DFT results

| compound | symmetry | method | energy above hull [meV/atom] | cohesive energy [eV/atom] | states at Fermi level [per eV per atom] | unenhanced Sommerfeld coefficient [mJ/(mol K²)] | density [g/cm³] |
|---|---|---|---|---|---|---|---|
| Pd13S2 | P-1 | r²SCAN | 41 | 4.05 | 0.57 | 20.2 | 10.42 |